Computed values

Formula & Space group & Case & Method & Density [g/cm³] & Mean distance to the nearest neighbour [Å] & Shortest distance from P to its first shell of neighbours [Å] & Longest distance from P to its first shell of neighbours [Å] & Mean transverse strain [%] & measured \\
\hline
zinc-blende InP & F-43m & +2.4% uniaxial strain along [110] & DFT-PBEsol & 4.731 & 2.545 & 2.545 & 2.560 & -0.683 & unstrained InP (cubic -43m, F-43m): density = 4787 kg/m³ \\